DFT results

SCAN+rVV10 gives Sr2As [#139] a unit cell volume of 388.7 Å³ and a number of atoms in the cell of 12.
DFT-LDA predicts that Sn2Pt [#58] has a unit cell volume of 134.0 Å³ and a number of formula units Z of 2.
HSE06 hybrid DFT predicts that Ba2CN2BrCl [#1] has a cell volume V (7 atoms) of 182.1 Å³.
DFT (PBEsol) predicts that AlCdY [#194] has a volume of the conventional unit cell (6 atoms) of 132.4 Å³.
MACE-MPA-0 (machine-learned potential) gives TaZrHf2O8 [#38] a cell volume (Z = 2) of 269.4 Å³.
DFT-LDA predicts that Fe3GeAl2 [#123] has a cell volume of 67.08 Å³ and a number of formula units Z of 1.
r2SCAN meta-GGA predicts that Sn3NiLi2O8 [#212] has a volume of the unit cell (Z = 4) of 659.7 Å³.
PET-OMAD-S (machine-learned potential) predicts that Ta3In5 [Im-3m] has a volume of the conventional unit cell (16 atoms) of 315.5 Å³.
r²SCAN+D3(BJ)-ATM predicts that CaLaYAg [P4mm] has a unit cell volume (Z = 1) of 123.4 Å³.
r2SCAN meta-GGA predicts that Cu3Mg4O7 [#166] has a unit-cell volume (hexagonal axes) of 388.9 Å³, a number of atoms in the cell of 42 and a volume per atom of 9.259 Å³.
PET-OMAD-S (machine-learned potential) gives Bi4LiPt3Sr2 [#115] a unit cell volume of 250.5 Å³ and a number of formula units Z of 1.
r2SCAN meta-GGA gives NiAuIn2 [Imm2] a cell volume V of 149.3 Å³ and a number of atoms in the cell of 8.